| compound | space group | case | method | remark | result |
|---|---|---|---|---|---|
| ilmenite-type CoMnO₃ | - | - | SevenNet-l3i5 (machine-learned potential) | - | softest optical mode frequency at q = 0 (negative if unstable) 119.8 cm⁻¹ |
| FeC₆O₂N₆H₈ | C2/m, no. 12 | - | r²SCAN+rVV10 | - | average spin moment ms per Fe site including the moments it induces 4 Bohr magnetons |
| La3In2Ga3O12 | Ia-3d | at 600 K | r²SCAN | - | third-order force as a percentage of the second-order force for classical thermal displacements 23; 4ph percentage of the scattering rate of heat-carrying modes 6; percentage contribution of tunneling to thermal conductivity 26 |
| LaY₃Au₄ | R3̄m, no. 166 | - | r²SCAN | - | CIELAB lightness L* 74; CIELAB a* 3; CIELAB b* 1; chroma in the CIE L*a*b* colour space 4 |
| FePt₄ | R3̄m, no. 166 | - | r²SCAN | - | bulk elastic modulus 247 GPa |
| Ti₅Si₂As | I4/mcm, no. 140 | - | r²SCAN | - | avg. Im ε_inter for λ from 800 to 2500 nm 31 |
| SmCrO₃ | Pnma, no. 62 | at 300 K | r²SCAN+U | - | lattice thermal conductivity along the a axis 8.7 W m-1 K-1; lattice contribution to the b-axis thermal conductivity 9.9 W m-1 K-1; phonon thermal conductivity parallel to c 9.8 W m-1 K-1 |
| ZrCoBi | F4̄3m, no. 216 | - | r²SCAN+rVV10 | - | mean atomic volume 19.5 Å3/atom |
| Rh₃Cu₅ | Cmmm, no. 65 | - | GGA-PBEsol | - | mean atomic volume 12.3 Å3/atom |
| CaNiAlSi₂ | I4̄m2, no. 119 | - | r²SCAN | - | mean atoms-in-molecules (AIM) charge on Ca 1.35 e; mean atoms-in-molecules (AIM) charge on Ni -0.50 e; mean atoms-in-molecules (AIM) charge on Al 1.94 e; mean atoms-in-molecules (AIM) charge on Si -1.39 e |
| Y₃Ni₄In₄ | Immm, no. 71 | - | r²SCAN | - | unscreened plasma energy of the conduction electrons 3.61 eV; lowest principal unscreened plasma frequency 2.78 eV; lowest plasmon excitation energy 12.98 eV; −ε1/ε2 at 633 nm 0.13; solar energy absorption of an opaque layer 39 %; visible light transmittance of a 10 nm film 25 % |
| TlIn3S5 | C2/m | - | r²SCAN | - | EFG Vzz (Tl) 1.95 ×10²¹ V/m²; Tl quadrupolar asymmetry parameter ηQ 0.48 |
| Mg₃P₂ | Ia3̄, no. 206 | Ni-for-Mg substitution | HSE | - | charge-state transition level (+/0) referenced to the VBM 0.13 eV; charge-state transition level (+/0) under the CBM 2.11 eV; charge-state transition level (0/-) referenced to the VBM 1.58 eV; charge-state transition level (0/-) under the CBM 0.66 eV |
| ErRh₂Si₂(103) surface | I4/mmm, no. 139 | - | r²SCAN | - | work function Φ 4.30 eV |
| ZrTi₂MoN₄ | R3m, no. 160 | -1.5% biaxial strain in the (0001) plane, other dimensions held | r²SCAN | - | E_strain 10.19 meV atom⁻¹; mean in-plane stress σ∥ (positive = tensile) -10.39 GPa |
| interface between Os (0001) and ZnWO₄ (010) (wolframite structure) | - | - | r²SCAN+rVV10 with HSE06 band edges | - | Schottky barrier Φn 0.524 eV |
| Mn2Fe4O9 | C2/c | - | r²SCAN+U | - | theoretical density 5.19 g cm⁻³ |
| Ba₈FeNb₆O₂₄ | C2/m, no. 12 | - | r²SCAN+U | - | computed VBM–CBM gap 1.55 eV |
| InSCl | P2₁/c, no. 14 | - | r²SCAN+rVV10 | - | hull distance 0.0 meV atom⁻¹; E_coh 3.43 eV atom⁻¹; theoretical density 4.12 g cm⁻³ |
| Mg₄Rh₂AuCu | R3̄m, no. 166 | In-for-Mg substitution (14-fold site), 1 in 16 | r²SCAN+SOC | doubtful: it includes the strain energy of another functional's geometry | ΔE_sub -0.02 eV |
| Ag₃SbTe₄ | Pmn2₁, no. 31 | - | r²SCAN+rVV10 | - | DOS-weighted average of E − EF over occupied Te 5s states -11.50 eV; 5p orbital population per Te atom (occupied states) 4.5; DOS-weighted average of E − EF over occupied Te 5p states -2.93 eV |
| Zn2PtO4 | Cm | - | r²SCAN | - | mean atomic volume 11.2 Å3/atom |
| RbPSeS₂ | Immm, no. 71 | - | r²SCAN+rVV10 | - | constant-volume specific heat capacity at 298 K 0.427 J/(g K) |
| LaNiAsO₆ | P6₃22, no. 182 | temperature: 300 | Boltzmann equation in r²SCAN | - | isotropic average of the lattice thermal conductivity tensor at room temperature (Boltzmann transport, r2SCAN meta-GGA) 14.25 W m-1 K-1; lattice thermal conductivity along the least conductive direction at room temperature (BTE, r2SCAN) 11.93 W m-1 K-1; max-to-min anisotropy ratio of the phonon thermal conductivity at room temperature from r²SCAN BTE calculations 1.29; average phonon broadening relative to mode frequency at room temperature from the BTE with the r2SCAN functional 0.65 %; Wigner coherence term as a fraction of the total lattice thermal conductivity at room temperature (r2SCAN, Boltzmann transport) 1.69 % |
| La₂Y₃Pd₂ | C2/m, no. 12 | - | r²SCAN | - | elastic stiffness constant C46 0.7 GPa |
| Ca₃MgO₄ | Cmmm, no. 65 | valence-band holes | r²SCAN+SOC | - | thermoelectric power (TEP) at 600 K with doping of 1e+18 per cubic centimetre 753 uV/K; thermoelectric power (TEP) at 600 K with doping of 1e+19 per cubic centimetre 555 uV/K; thermoelectric power (TEP) at 600 K with doping of 1e+20 per cubic centimetre 359 uV/K; thermoelectric power (TEP) at 600 K with doping of 1e+21 per cubic centimetre 179 uV/K |
| NbSBr3 | C2/c | - | r²SCAN+SOC | - | energy separation of the spin-split valence bands 0.00 meV; valence-band spin-splitting coefficient α 0.00 eV Å; conduction-band spin splitting 0.00 meV; SOC-induced spin-splitting parameter α (conduction band) 0.00 eV Å |
| HfTaMoO₆ | P3̄1c, no. 163 | - | r²SCAN+U and HSE06 | - | high-frequency relative permittivity 4.94; ionic part of the relative permittivity 16.8; refractive index n 2.22; birefringence Δn 0.149; reflectance R (hν < Eg) 0.144; electronic polarizability 14.7 Å³ per formula unit |
| MgAg₄Zn₃ | P4/mmm, no. 123 | - | r²SCAN | - | elastic stiffness constant C11 158 GPa; elastic stiffness constant C12 40.3 GPa; elastic stiffness constant C13 92.8 GPa; elastic stiffness constant C33 98.8 GPa; elastic stiffness constant C44 63.6 GPa; elastic stiffness constant C66 12.2 GPa |
| Al₂Ge₂O₇ | C2/c, no. 15 | Al interstitial, in the growth that favours it most | r²SCAN with HSE06 band edges | - | defect formation energy at the valence band maximum (q = +3) -5.63 eV; defect formation energy at the valence band maximum (q = +1) 1.29 eV; defect formation energy at the valence band maximum (q = 0) 6.81 eV |
| CaAgAl2 | R-3m | - | r²SCAN | - | elastic shear modulus 44.3 GPa; modulus of elasticity in tension 110 GPa; Poisson's ratio (μ) 0.24; theoretical density 4.16 g cm⁻³; modulus of hydrostatic compression 69.9 GPa; universal anisotropic index 0.05 |
| Cu3GeTe4 | I-42m | - | r²SCAN+rVV10 | - | bulk elastic modulus 61 GPa |